Simulation summary

* TbIrSi3 [I4mm], (101) surface, ending in Tb over Si: r2SCAN work function 2.70 eV
* Chevrel-phase Mo6S8Tb, (10-11) surface, terminated by half a layer of Tb, with S beneath: r2SCAN work function 4.80 eV
* ErNi4P2 [P42/mnm], (211) surface, no spin: r2SCAN work function 4.26 eV
* BaGa2H2 [P-3m1], (10-11) surface, H-terminated, with Ga beneath: r2SCAN work function 3.54 eV
* CsLi2Sb [P-3m1], (0001) surface: r2SCAN+rVV10 work function 1.63 eV
* Ni2Sc [Fd-3m], (111) surface, terminated by half a layer of Ni, with Sc beneath: r2SCAN work function 3.40 eV
* NiAs-type nickel antimonide, (10-11) surface, Sb-terminated, with Ni beneath: r2SCAN work function 4.65 eV
* Sc8AgGa2 [C2/m], (110) surface, 13.3 Å film: LDA work function 3.44 eV